Calculated properties

Calculations on a (201)-oriented LiCa<sub>2</sub>C<sub>3</sub>H surface [P4/mbm, No. 127] (a half layer of H termination above C, from the bulk band edges) with DFT-HSE06 yield an E<sub>vac</sub> − E<sub>VBM</sub> of 3.58 eV. With r2SCAN+rVV10, we obtain for orthorhombic ErH2(BH4) [Pban] a ΔH<sub>f</sub> of -0.43 eV/atom. With optB88-vdW, we obtain for Al<sub>2</sub>AsBi [C222, No. 21] a volume per atom of 27.7 A^3/atom. With DFT-r2SCAN, we obtain for Cu<sub>2</sub>AgAu<sub>6</sub> [C2/m, No. 12] a rigidity modulus of 21.3 GPa, a modulus of elasticity of 61.0 GPa, a Poisson's ratio of 0.43, a mass density of 16 g/cm^3, a bulk modulus B of 146 GPa and a universal anisotropy index A^U of 4.1. Calculations on LaCuS<sub>2</sub> [P3m1, No. 156] (at 1 GPa) with DFT-PBEsol yield an ε(0) of 15.3. With r2SCAN+rVV10, we obtain for InAl4Te7 [Pmn21] an In-projected spin moment magnitude from a calculation with spin-orbit coupling of 0.18 Bohr magnetons. Experiment gives C on SiC (4H) a Schottky barrier for holes of 2.7 eV (graphite multilayer contact, solid state graphitization) and a Schottky barrier for electrons of 0.85 eV (few-layer graphene contact, exfoliated). Calculations on F-43m SiC(110) on Fd-3m C(111), fit 2 with r2SCAN+rVV10 with HSE06 band edges yield a hole barrier from SiC into C of -0.889 eV and an electron barrier from C into SiC of -3.97 eV. Calculations on ordered WTe<sub>1.5</sub>Se<sub>0.5</sub> [Pm, No. 6] (temperature: 600 K) with r2SCAN+rVV10 yield a Λ<sub>median</sub> of heat-carrying phonons of 31 nm, a median group velocity v<sub>g</sub> of the heat carriers of 2.1 km/s and a median lifetime of heat-carrying phonons of 11 ps. Calculations on Pd<sub>5</sub>SnP [P4/mmm, No. 123] with DFT-r2SCAN yield a number of electrons in occupied 3p states per P atom of 3.5 and a barycentre of the filled part of the P 3p band referenced to the Fermi energy of -5.56 eV. Calculations on CuZnCl3 [C2/m] with r2SCAN+rVV10 yield a hole DOS mass m<sub>dh</sub> of 7.3 m₀, a VB effective density of states at 300 K of 5e+20 per cm³ and a ΔE(VB1–VB2) of 0.08 eV. Calculations on CsYIn<sub>2</sub>Br<sub>6</sub> [R3, No. 146] with r2SCAN+rVV10 shifted to the HSE06 gap yield an index of refraction at 589 nm for light polarized perpendicular to the c-axis of 2.07 and a n<sub>c</sub>(589 nm) of 2.03. With DFT-r2SCAN, we obtain for Sc<sub>4</sub>V<sub>2</sub>Zn<sub>3</sub>C<sub>3</sub> [C2/c, No. 15] a mean Sc Bader volume of 10.9 Å³, a mean V Bader volume of 10.5 Å³, a mean Zn Bader volume of 22.9 Å³ and a mean C Bader volume of 14.8 Å³. With DFT-r2SCAN, we obtain for Ca2Zn7F18 [P-1] a mean Ca Bader volume of 12.6 Å³, a mean Zn Bader volume of 8.7 Å³ and a mean F Bader volume of 13.2 Å³. Calculations on K<sub>4</sub>Ac<sub>3</sub>NpS<sub>8</sub> [R-3m, No. 166] with r2SCAN+rVV10 yield a ΔH<sub>f</sub> of -2.12 eV/atom. Calculations on Ga<sub>2</sub>AsP(100) [zincblende (110)] with an In(001) overlayer with r2SCAN+rVV10 (remark: this method failed a lab check: work of separation) yield an interface separation energy of 0.91 J m-2. With DFT-r2SCAN, we obtain for CuCdAlS<sub>3</sub> [Cm, No. 8] a Kurtz–Perry effective second-harmonic generation coefficient d<sub>KP</sub> of 18.4 pm/V, a max. d<sub>SHG</sub> (all polarizations parallel) of 29.7 pm/V and a Miller's ratio of 0.142 pm/V. Calculations on RuPd<sub>3</sub>Ge<sub>2</sub>Si<sub>2</sub> [P4mm, No. 99] (+0.75% equibiaxial strain in (001)) with DFT-PBEsol yield a density of states N(E) averaged over approximately E<sub>F</sub> ± 0.2 eV of 0.250 states/eV per atom, a spin polarization near E<sub>F</sub> of 21.66 %, a largest atomic spin magnetic moment of 0.465 Bohr magnetons, an energy difference ΔE with respect to the unstrained lattice of 1.129 meV per atom and an average in-plane stress (tensile positive) of 1.808 GPa. With DFT-r2SCAN, we obtain for Hf<sub>3</sub>TaRh<sub>2</sub> [P4/mmm, No. 123] a density of states N(E) averaged over approximately E<sub>F</sub> ± 0.2 eV of 0.605 states/eV per atom, an intraband plasma frequency ω<sub>p</sub> (isotropic average) of 4.820 eV, an in-plane Drude plasma frequency of 5.659 eV, an ω<sub>p</sub> ∥ c of 2.377 eV, a directionally averaged resistivity–mean free path product of 11.52 10⁻¹⁶ Ω m² and an in-plane ρλ product of 8.369 10⁻¹⁶ Ω m². With DFT-r2SCAN, we obtain for stillwellite-type strontium borophosphate a calculated direct band gap of 6.28 eV. Calculations on Zr2PdAu [P4/mmm] with DFT-r2SCAN yield a real part of the dielectric function at 633 nm of -12 and an Im(ε) at 633 nm of 9.0. With MS0, we obtain for ZnTiF<sub>6</sub> (zinc hexafluorotitanate) [Fm-3m, No. 225] a ΔH<sub>f</sub> of -3.04 eV/atom. With DFT-r2SCAN, we obtain for Ce<sub>2</sub>Np<sub>2</sub>S<sub>7</sub> [Imm2, No. 44] a magnetization M of 0.73 μ_B/atom. Calculations on Bi2OSe2 [P4/nmm] (at 300 K) with r2SCAN+rVV10 yield an a-axis lattice thermal conductivity of 2.6 W/m·K and a phonon thermal conductivity along b of 2.6 W/m·K. Calculations on CoPt<sub>2</sub>S<sub>4</sub> [Imma, No. 74] with DFT-r2SCAN yield an absorption cross section per unit volume of a small sphere in water from 400 to 700 nm of 17 μm²/μm³ and an absorption cross section per unit volume of a small sphere in water from 700 to 1350 nm of 3.3 μm²/μm³. With r2SCAN+rVV10 with HSE06 band edges, we obtain for a gallium antisite on the sulfur site (Ga<sub>S</sub>) in YGaS<sub>3</sub> [Ama2, No. 40] (Wyckoff 4b, (x, y, z) = (0.25, 0.07, 0.71)) a number of unpaired electrons per defect of charge +3 of 0.00, a number of unpaired electrons per defect of charge +1 of 0.00, a number of unpaired electrons per defect of charge 0 of 1, a number of unpaired electrons per defect of charge -1 of 0.00 and a number of unpaired electrons per defect of charge -2 of 1. Calculations on Pd<sub>6</sub>AuSn [P4/mmm, No. 123] with DFT-r2SCAN yield a CIE 1976 lightness of 81, an a* (CIELAB colour) of 0.00, a CIELAB b* (+ yellow, − blue) of 4 and a C* (CIELAB color) of 4. With DFT-r2SCAN, we obtain for AuBe [P213] a zz component of the Be electric-field-gradient tensor in its principal axis system of -0.15 ×10²¹ V/m², an EFG asymmetry parameter η at the Be site of 0.00, a magnitude of the Be quadrupole coupling constant of 0.189 MHz and a highest zero-field quadrupole resonance frequency of the Be nuclei of 0.095 MHz. With r2SCAN+rVV10, we obtain for CuAuIn<sub>2</sub>Te<sub>4</sub> [I-42m, No. 121] (temperature: 300 K) an a-axis κ<sub>ph</sub> within one 100 nm crystallite of 0.75 W/m·K, a b-axis lattice thermal conductivity of a single 100 nm grain of 0.75 W/m·K and a lattice thermal conductivity along the c axis within a single 100 nm grain of 0.57 W/m·K. With LAK, we obtain for BaScAgSe<sub>3</sub> [P2<sub>1</sub>/m, No. 11] (-0.8% equibiaxial strain in (001)) a calculated electronic band gap of 1.05 eV. With DFT-r2SCAN, we obtain for Be<sub>2</sub>AlO<sub>2</sub>N [R3m, No. 160] a mass density of 3.38 g/cm^3, a formation energy ΔE<sub>cp</sub> relative to the most competing phases of 104 meV per atom and a cohesive energy of the solid of 6.03 eV/atom. With DFT-r2SCAN, we obtain for TlCuHfSeS<sub>2</sub> [Cmcm, No. 63] an energy above the hull (EAH) of 15 meV per atom, a cohesive energy of the solid of 4.56 eV/atom, a mass density of 7.20 g/cm^3 and an energy of formation including the spin-orbit interaction of -1.067 eV/atom. Calculations on Ce<sub>3</sub>NiPt<sub>2</sub>Pb<sub>2</sub>Sn [Amm2, No. 38] with DFT-r2SCAN yield a zz component of the Sn electric-field-gradient tensor in its principal axis system of -8.75 ×10²¹ V/m².